Within r²SCAN, Ba₈In₆O₁₇ in C2/m, no. 12 is found to have a mass density of 6.22 g cm⁻³, an energy relative to the most stable decomposition products of 80 meV per atom and a cohesive energy E_c of 4.85 eV per atom.

UAmO₄ in R3̄m, no. 166 was studied in r2SCAN+U, where its mass density equals 11.26 g cm⁻³.

Within r²SCAN, glassy Fe₇₃B₁₃Si₇Zr₇ (remark: a learned potential made the glass) is found to have a ρ of 7.136 g cm⁻³ and a formation energy of -0.029 eV per atom.

Within r2SCAN+rVV10, amorphous Zr47Hf29Y19Ti5 oxide (remark: a learned potential made the glass) is found to have a ρ of 6.622 g cm⁻³, a Young modulus of 142.014 GPa, a mean cationic coordination number ⟨CN⟩ of 6.585, an avg. bond length of 2.153 Å and a formation energy of -3.711 eV per atom.

As₂O₂Te in I4/mmm, no. 139 was studied in r²SCAN, where its mass density equals 6.478 g cm⁻³, its mean nearest-neighbour distance equals 2.343 Å, its a equals 3.652 Å, its c lattice constant equals 11.89 Å and its average of the 4 shortest interatomic distances from the As site equals 2.130 Å.

Within r2SCAN+rVV10, CuTe in P4/nmm, no. 129 is found to have a mass density of 7.00 g cm⁻³, an energy relative to the most stable decomposition products of -2 meV per atom, a cohesive energy E_c of 3.39 eV per atom and a N(E_F) of 0.51 per eV per atom. In the lab, CuTe (Pmmn) shows a cohesive energy of 578 kJ/mol, or 3 eV per atom (heats of formation). In the lab, CuTe (orthorhombic, Pmmn) shows a density of 7.09 g/cm³ (298 K).

Within a learned potential, amorphous Ge25Sb23S52 is found to have a ρ of 3.812 g cm⁻³, an atomic density (N) of 36.534 atoms/nm³ and an average CN of 2.761.

Within PBEsol, LaCuNiP₂ in I4̄m2, no. 119 is found to have a mass density of 6.808 g cm⁻³, a mean nearest-neighbour distance of 2.451 Å, an a of 3.900 Å, a c lattice constant of 10.36 Å and an average of the 4 shortest interatomic distances from the Cu site of 2.292 Å.

Within r2SCAN+rVV10, HgP2 in P-3m1 is found to have a mass density of 6.36 g cm⁻³ and a cohesive energy E_c of 2.57 eV per atom.

Within r²SCAN, NaRhBi in P4/nmm is found to have a mass density of 8.04 g cm⁻³, an energy relative to the most stable decomposition products of 22 meV per atom, a cohesive energy E_c of 3.21 eV per atom and a N(E_F) of 0.73 per eV per atom.

Within PBEsol, AgAuNi₆In₂ in Cm, no. 8 is found to have a mass density of 10.80 g cm⁻³, a mean nearest-neighbour distance of 2.494 Å, an a of 12.32 Å, a b of 4.888 Å, a c lattice constant of 4.648 Å and a β (conventional cell) of 103.2 degrees.

Within r²SCAN, NaBa₃Hf₂Nb₂O₁₂ in P4̄m2, no. 115 is found to have a mass density of 7.01 g cm⁻³, an energy relative to the most stable decomposition products of 22 meV per atom, a cohesive energy E_c of 6.61 eV per atom and a N(E_F) of 0.20 per eV per atom.

Mg9FeO10(OH)2 in P3m1 was studied in r2SCAN+rVV10, where its mass density equals 3.53 g cm⁻³, its energy relative to the most stable decomposition products equals 45 meV per atom and its cohesive energy E_c equals 5.06 eV per atom.

CsHf₆O₂(CN₂)₃F₁₅ in P3m1, no. 156 was studied in r²SCAN, where its mass density equals 5.15 g cm⁻³, its energy relative to the most stable decomposition products equals 31 meV per atom and its cohesive energy E_c equals 6.21 eV per atom.

BaMg₃TiN₄ in Cm, no. 8 was studied in r²SCAN, where its mass density equals 4.16 g cm⁻³, its energy relative to the most stable decomposition products equals -11 meV per atom and its cohesive energy E_c equals 4.65 eV per atom.

Within r²SCAN, Y3MnC3 in Cmcm is found to have a mass density of 5.32 g cm⁻³, an energy relative to the most stable decomposition products of 22 meV per atom, a cohesive energy E_c of 5.90 eV per atom and a N(E_F) of 0.36 per eV per atom.